DFT results

At the LDA level, Bi₂Cl₂O₄PbSn (#38) shows a unit-cell volume of 360.6 Å³ and a number of atoms in the cell of 20.

At the optB86b-vdW level, CoSi (Pnma) shows a conventional cell volume (8 atoms) of 92.25 Å³.

At the PBE level, alpha-lithium zinc phosphate shows a cell volume (224 atoms) of 2802 Å³.

At the r2SCAN level, AsC₅Mn₂Ti₄ (#194) shows a unit cell volume (24 atoms) of 254.6 Å³.

At the PBEsol level, MnS₄Y₂ (#227) shows a cell volume (56 atoms) of 1305 Å³.

At the r²SCAN+rVV10 level, NiIr3 (I4/mmm) shows a unit-cell volume (8 atoms) of 106.4 Å³ and a volume per atom of 13.30 Å³.

According to PET-MAD-S 1.6 (machine-learned potential), rutile titanium dioxide (#136) has a volume of the unit cell of 62.39 Å³ and a number of atoms in the cell of 6.

According to r2SCAN, Ge₂Li₂Pt₂Zn (#25) has a volume of the conventional unit cell (Z = 1) of 106.2 Å³.

At the r²SCANh level, O₄₇SeSi₁₆Ti₈ (#1) shows a unit cell volume (Z = 1) of 847.4 Å³ and a volume per atom of 11.77 Å³.

According to PBEsol, HfTiN2 (P4/mmm) has a unit cell volume of 41.78 Å³ and a number of atoms in the cell of 4.

According to r2SCAN, C15 CaIr₂ (#227) has a cell volume V of 426.4 Å³ and a number of formula units Z of 8.

According to r2SCAN, MnNb₃Se₆ (#182) has a unit cell volume (20 atoms) of 420.8 Å³ and a volume per atom of 21.04 Å³.

According to r2SCAN, MnN₄NiTi₂ (#25) has a volume of the unit cell (8 atoms) of 85.92 Å³ and a volume per atom of 10.74 Å³.

At the r2SCAN level, Al₂B₂BaO₇ (#155) shows a unit cell volume (hexagonal axes) of 535.6 Å³, a number of atoms in the cell of 36 and a volume per atom of 14.88 Å³.

According to LDA, lanthanum scandate (#156) has a unit-cell volume (Z = 1) of 65.81 Å³.

According to PBEsol, Ru₅Si₄Ta (#123) has a volume of the unit cell of 129.1 Å³ and a number of atoms in the cell of 10.